First-principles data

Crystal  Space group  Case  Method  Remark  Result  lab value
YIr2O6  P-31m  -  r²SCAN  -  energy of formation -1.7 eV per atom  -
V2FeRh  Pmma  -  r²SCAN  -  field gradient Vzz (Fe) 1.26 ×10²¹ V/m²; field gradient's asymmetry (Fe) 0.44; field gradient Vzz (Rh) 2.97 ×10²¹ V/m²; field gradient's asymmetry (Rh) 0.27  -
glassy O0.6Al0.4  -  Ag at an interstitial site, avg. over sites  r²SCAN  the same calculation in HSE06 failed its lab check; a learned potential made the glass  transition level above valence band (+3/+2) -0.88 eV; transition level above valence band (+2/+1) -0.23 eV; transition level above valence band (+1/0) 3.46 eV; transition level above valence band (0/-1) 3.27 eV; transition level above valence band (+1/-1) 3.37 eV  -
KGeP  R3m  -  r2SCAN+rVV10  -  hole mass (harmonic mean over directions) 0.395 m_e  -
RhGa/F-terminated diamond (111) metal-semiconductor junction  -  -  r²SCAN  -  interface energy -4.29 J/m²  -
CeMg2Ni9  R-3m  -  r²SCAN  -  mean Bader charge (Ce) 1.43 e; mean Bader charge (Mg) 1.59 e; mean Bader charge (Ni) -0.51 e  -
Li2BeH4  P21/c  holes  HSE06+SOC  -  Seebeck coefficient at 600 K (doping 1e+18 per cm³) 745 μV/K; Seebeck coefficient at 600 K (doping 1e+19 per cm³) 547 μV/K; Seebeck coefficient at 600 K (doping 1e+20 per cm³) 351 μV/K; Seebeck coefficient at 600 K (doping 1e+21 per cm³) 167 μV/K  -
Ca3 Sr1 Te4  Cmmm, no. 65  Mn replacing Ca, Wyckoff position 2b at (0.5, 0, 0), most favourable chemical potential limit for the defect  r2SCAN+rVV10 with HSE06 band edges  -  formation energy with Fermi level at valence band top (charge -1) 2.91 eV  -
B4 Mo1  P6_3/mmc, no. 194  -  HSE06  -  density of states within about 0.2 eV of the Fermi level 0.107 states/eV per atom  -
inverse spinel MgFe2O4  Imma, no. 74  -  vdW-DF-cx  -  net moment 0.0 μB per atom  MgFe2O4 (spinel, Fd-3m): saturation moment per atom = 0.157 μB
Be2 Hf2 Tl1  Cmmm, no. 65  -  r²SCAN  -  computed band gap with spin-orbit coupling 0.00 eV  -
As6 F46 Nd2 Xe5  C2/m, no. 12  -  r2SCAN+rVV10  -  bulk modulus 17 GPa  -
NiPdAg2O4  P2/m  -1% biaxial strain in the (001) plane  PBE0  -  volume 12 Å³ per atom  -
Er2CuGe6  Amm2  -  r²SCAN  -  density 8.09 g/cm³  -
FrLiCm2O4  Cmcm  -  HSE06  -  computed least direct gap 4.02 eV; computed band gap with spin-orbit coupling 3.58 eV  -
Cu1 Zr4  I4/mmm, no. 139  -  LDA  doubtful: it includes the strain energy of another functional's geometry  energy of formation -0.1 eV per atom  -